Crystal, Symmetry, Case, Theory, Median free path (heat carriers) [nm], Median speed (heat carriers) [km/s], Median lifetime (heat carriers) [ps]
monoclinic MnTiP2O8, P21/m, 300 K, r2SCAN+U, 36, 3.2, 9.7